Computed values

- orthorhombic CaPd5Sn3 [Cmcm, orthorhombic]: r2SCAN hull distance 84 meV atom⁻¹, atomisation energy per atom 4.16 eV per atom, density of states at the Fermi energy 0.40 per eV per atom, unenhanced Sommerfeld coefficient γ 8.55 mJ/(mol K²), density ρ 8.22 g/cm³, energy of formation including the spin-orbit interaction -0.555 eV per atom
- tetragonal BaMg4GeSi2 [P4/mmm, tetragonal]: r2SCAN hull distance 0.0 meV atom⁻¹, atomisation energy per atom 3.16 eV per atom, density of states at the Fermi energy 0.09 per eV per atom, unenhanced Sommerfeld coefficient γ 1.76 mJ/(mol K²), density ρ 3.28 g/cm³
- monoclinic Mg2HfTa3N6 [C2/m, monoclinic]: r2SCAN hull distance 110 meV atom⁻¹, atomisation energy per atom 6.59 eV per atom, density of states at the Fermi energy 0.25 per eV per atom, unenhanced Sommerfeld coefficient γ 7.1 mJ/(mol K²), density ρ 11.18 g/cm³, energy of formation including the spin-orbit interaction -1.382 eV per atom
- monoclinic AgZnGaTe3 [Cm, monoclinic]: r2SCAN+rVV10 C_V at 50 K 69.0 J/(mol K), C_V at 100 K 114.0 J/(mol K), C_V at 200 K 138.6 J/(mol K), C_V at 298 K 144.6 J/(mol K), C_V at 600 K 148.2 J/(mol K), C_V at 1000 K 149.4 J/(mol K)
- tetragonal AcPtAl4Si2 [P4/mmm, tetragonal]: r2SCAN hull distance 0.0 meV atom⁻¹, atomisation energy per atom 4.79 eV per atom, density of states at the Fermi energy 0.26 per eV per atom, unenhanced Sommerfeld coefficient γ 4.88 mJ/(mol K²), density ρ 6.42 g/cm³, energy of formation including the spin-orbit interaction -0.673 eV per atom
- monoclinic Tl3U2TiSe6 [C2/m, monoclinic]: r2SCAN+rVV10 hull distance 33 meV atom⁻¹, atomisation energy per atom 4.47 eV per atom, density of states at the Fermi energy 0.24 per eV per atom, unenhanced Sommerfeld coefficient γ 6.7 mJ/(mol K²), density ρ 8.04 g/cm³, energy of formation including the spin-orbit interaction -1.078 eV per atom
- EuRu2P2 [I4/mmm]: r2SCAN hull distance 0.0 meV atom⁻¹, atomisation energy per atom 5.38 eV per atom, density of states at the Fermi energy 0.43 per eV per atom, unenhanced Sommerfeld coefficient γ 5.05 mJ/(mol K²), density ρ 7.92 g/cm³
- cubic Te [Pm-3m, cubic]: r2SCAN+rVV10 hull distance 67 meV atom⁻¹, atomisation energy per atom 2.44 eV per atom, density of states at the Fermi energy 0.54 per eV per atom, unenhanced Sommerfeld coefficient γ 1.27 mJ/(mol K²), density ρ 6.64 g/cm³, energy of formation including the spin-orbit interaction 0.061 eV per atom [observed: Te (P3121): cohesive energy 46 kcal/mol (heat of sublimation); Te (amorphous): formation enthalpy 2.7 kcal/mol (298 K, relative to crystalline Te); Te (hexagonal-rhombohedral, metallic, P3121): density 6.24 g/cm³]
- monoclinic CaIn2UTe4 [P2/m, monoclinic]: r2SCAN+rVV10 hull distance 92 meV atom⁻¹, atomisation energy per atom 3.84 eV per atom, density of states at the Fermi energy 0.35 per eV per atom, unenhanced Sommerfeld coefficient γ 6.48 mJ/(mol K²), density ρ 6.27 g/cm³, energy of formation including the spin-orbit interaction -0.892 eV per atom
- orthorhombic BaZnMnSe3 [Cmcm, orthorhombic]: r2SCAN+rVV10 C_V at 50 K 66.6 J/(mol K), C_V at 100 K 114.6 J/(mol K), C_V at 200 K 139.2 J/(mol K), C_V at 298 K 144.6 J/(mol K), C_V at 600 K 148.2 J/(mol K), C_V at 1000 K 149.4 J/(mol K)
- tetragonal Nb4P5 [I4/m, tetragonal]: PBEsol+DMFT γ 12.555 mJ/(mol K²)
- CsCl-type ThAs: r2SCAN hull distance 354 meV atom⁻¹, atomisation energy per atom 5.65 eV per atom, density of states at the Fermi energy 0.51 per eV per atom, unenhanced Sommerfeld coefficient γ 2.40 mJ/(mol K²), density ρ 10.41 g/cm³, energy of formation including the spin-orbit interaction -1.239 eV per atom
- monoclinic V2WSi5Ge [C2, monoclinic]: PBEsol+DMFT γ 11.790 mJ/(mol K²)
- glassy C91H9 (2.375 g/cc): r2SCAN+rVV10 (remark: a learned potential made the glass) vibrational contribution to the entropy at 300 K 0.613 k_B per atom, phonon zero-point energy 178 meV atom⁻¹
- tetragonal Ca2Pt4AgGa3 [P-4m2, tetragonal]: r2SCAN hull distance 53 meV atom⁻¹, atomisation energy per atom 4.66 eV per atom, density of states at the Fermi energy 0.35 per eV per atom, unenhanced Sommerfeld coefficient γ 8.2 mJ/(mol K²), density ρ 10.36 g/cm³, energy of formation including the spin-orbit interaction -0.799 eV per atom
- wurtzite BeO [P63mc]: PBEsol mean coefficient of linear thermal expansion at T = 300 K 4.342 ×10⁻⁶ K⁻¹, average Grüneisen parameter at 300 K 0.912, heat capacity C_p at 300 K 25.86 J/(mol K), standard entropy at 298.15 K 14.212 J/(mol K) [observed: linear thermal expansion coefficient 9 10⁻⁶/K (average value), Grüneisen parameter 1.27, heat capacity 25.52 J/(mol K) (298 K), standard entropy 13.8 J/(mol K) (298 K)]
- monoclinic Mg5Au2Ga5 [C2/m, monoclinic]: r2SCAN hull distance 60 meV atom⁻¹, atomisation energy per atom 2.72 eV per atom, density of states at the Fermi energy 0.29 per eV per atom, unenhanced Sommerfeld coefficient γ 8.2 mJ/(mol K²), density ρ 6.33 g/cm³, energy of formation including the spin-orbit interaction -0.265 eV per atom
- tetragonal MgRuSbO6 [P42nm, tetragonal]: r2SCAN C_V at 50 K 13.5 J/(mol K), C_V at 100 K 52.2 J/(mol K), C_V at 200 K 121.5 J/(mol K), C_V at 298 K 162.0 J/(mol K), C_V at 600 K 205.2 J/(mol K), C_V at 1000 K 216.9 J/(mol K)
- Mn2GeTe4 [Pnma]: r2SCAN+rVV10 hull distance 36 meV atom⁻¹, atomisation energy per atom 3.32 eV per atom, density of states at the Fermi energy 0.11 per eV per atom, unenhanced Sommerfeld coefficient γ 1.75 mJ/(mol K²), density ρ 5.73 g/cm³, energy of formation including the spin-orbit interaction -0.316 eV per atom
- orthorhombic ZrSn2SiO8 [Cmm2, orthorhombic]: PET-OMAD-S (machine-learned potential) softest optical mode frequency at q = 0 (negative if unstable) 102.9 cm⁻¹, mean coefficient of linear thermal expansion at T = 300 K 4.147 ×10⁻⁶ K⁻¹, average Grüneisen parameter at 300 K 0.951, heat capacity C_p at 300 K 219.4 J/(mol K), standard entropy at 298.15 K 198.5 J/(mol K)
- CsCl-type IrGa [Pm-3m]: PBEsol (remark: doubtful: the result may have an error that comes from the set-up or the analysis) heat capacity C_p at 300 K 48.58 J/(mol K), standard entropy at 298.15 K 70.50 J/(mol K)
- hexagonal Au2Ge3 [P63/mmc, hexagonal]: r2SCAN hull distance 162 meV atom⁻¹, atomisation energy per atom 3.53 eV per atom, density of states at the Fermi energy 0.36 per eV per atom, unenhanced Sommerfeld coefficient γ 4.20 mJ/(mol K²), density ρ 10.15 g/cm³, energy of formation including the spin-orbit interaction 0.141 eV per atom
- orthorhombic TiTaNb14 [Cmmm, orthorhombic]: r2SCAN hull distance 8 meV atom⁻¹, atomisation energy per atom 6.41 eV per atom, density of states at the Fermi energy 1.42 per eV per atom, unenhanced Sommerfeld coefficient γ 53.8 mJ/(mol K²), density ρ 8.84 g/cm³, energy of formation including the spin-orbit interaction 0.006 eV per atom
- (10-10) hexagonal TiMnGaC surface [P63mc, hexagonal], 5.1 Å film: PBEsol+DMFT γ 36.400 mJ/(mol K²)